DFT (PBE) predicts that K2BaPt2 [Ibam] has a density of 5.08 g/cm³, an energy above competing phases of 302 meV/atom and a cohesive energy of 3.10 eV/atom.